Simulation summary

Compound  Space group  Theory  Volume of the unit cell (16 atoms) [Å³]
NiSi3P4  I-42m  DFT-PBEsol  276.0